Simulation summary

Au(111)/W-terminated CuAl2-type W2B(001) by r2SCAN+rVV10 → work of separation 3.86 J/m², work of adhesion Wad (at most 2γ_metal) 2.45 J/m², Young contact angle θY 0 °, interfacial separation 2.27 Å